Q: What does GGA-PBEsol give for Rb2CdZnF6 [Fm-3m]?
A: The cell volume (40 atoms) is 613.9 Å³.

Q: What does r²SCAN give for PmZn3 [P63/mmc]?
A: The volume of the conventional unit cell (Z = 2) is 155.8 Å³.

Q: What does r²SCAN give for Ti<sub>2</sub>CuAl intermetallic [Pmmm]?
A: The volume of the unit cell is 59.99 Å³ and the number of atoms in the cell is 4.

Q: What does SevenNet-0 (machine-learned potential) give for Pb<sub>7</sub>STe<sub>6</sub> [C2/m]?
A: The unit-cell volume is 955.9 Å³, the number of formula units Z is 2 and the volume per atom is 34.14 Å³.

Q: What does GFN1-xTB (tight binding) give for Si<sub>6</sub>C<sub>5</sub>Sn [P3m1]?
A: The cell volume V (12 atoms) is 163.8 Å³.

Task: estimate the GGA-PBEsol result for Zr5Ta [P-62m].
Answer: cell volume 129.5 Å³, number of atoms in the cell 6 and volume per atom 21.58 Å³

Task: estimate the r²SCAN result for NiAg<sub>2</sub>In<sub>6</sub> intermetallic [P-3m1].
Answer: cell volume V 201.5 Å³ and number of atoms in the cell 9

Q: What does LDA give for Ca<sub>2</sub>HgCuP<sub>2</sub> (calcium mercury copper phosphide) [P-6m2]?
A: The conventional cell volume (6 atoms) is 117.2 Å³.